Calculated properties

optB88-vdW predicts that SnBi3Sb6 (R3m) has a net magnetic moment per f.u. of 0.00 μB.

r2SCAN gives BaFe4O7 (P63/m) (remark: not the ground state) a magnetic moment of 20.00 μB/formula unit.

optPBE-vdW predicts that LiFePb2O6 (R3) (remark: another spin order may be lower) has a total spin moment of 1.32 μB per formula unit.

TASK predicts that Cd5NiO6 (P31m) (remark: another spin order may be lower) has a magnetic moment of 2.19 μB per formula unit.

r2SCAN predicts that ScRh2Sn2 (Pmmn) has a magnetic moment per formula unit of 0.00 μB.

PBE predicts that Ta3Mn3Sb2 (Pmm2) (remark: another spin order may be lower) has a net magnetic moment of 5.55 μB per formula unit.

r2SCAN gives CaAlSiH (P3m1) a total magnetic moment of 0.00 μB per formula unit.

r2SCAN gives Mo5P6 (Pm) a magnetic moment of 0.00 μB/formula unit.

r²SCAN+rVV10 predicts that PtMnTe4 (P2/m) (remark: not the ground state) has a net moment per formula unit of 3.38 μB.

r2SCAN predicts that MnNi3 (P63/mmc) has a magnetic moment of 5.7 μB per formula unit.

r2SCAN predicts that rutile manganese difluoride (P42/mnm) (remark: in its own antiferromagnetic order) has a magnetic moment of 0.00 μB/formula unit.

r2SCAN gives HgPt3O6 (Cmmm) a net magnetic moment of 0.00 μB per formula unit.

r2SCAN gives Tl2FeNiO4 (C2/c) a net moment of 0.00 μB/formula unit.

r2SCAN predicts that Li4Mg3Hg2 (C2/m) has a magnetic moment per formula unit of 0.00 μB.

RPBE gives Rh2Si (Pnma) a net magnetic moment of 0.00 μB per formula unit.

PBE gives CaP (P-62m) a magnetic moment of 0.00 μB/formula unit.

r2SCAN gives Ba3FeO5 (I4/mcm) a net magnetisation of 0.00 μB per formula unit.

r2SCAN predicts that LiMgOs2Si2 (P4mm) has a magnetic moment per formula unit of 0.00 μB.

r²SCAN+rVV10 predicts that BaCd2ZnSe4 (I-42m) has a magnetic moment of 0.00 μB per formula unit.

r2SCAN predicts that LaRh2Ge2 (I4/mmm) has a net magnetic moment of 0.00 μB/formula unit.

HSE06 gives LaAgO2 (R-3m) a total magnetic moment of 0.00 μB per formula unit.

r2SCAN gives CuSi2O5 (Pnnm) (remark: the magnetic order is undecided) a total spin moment of 1.00 μB per formula unit.

PBEsol gives CoCu8 (I4/mmm) (remark: other calculations of this phase find no net moment) a total magnetic moment of 1.02 μB per formula unit.

r2SCAN gives SrAgF4 (I4/mcm) a net moment per formula unit of 0.00 μB.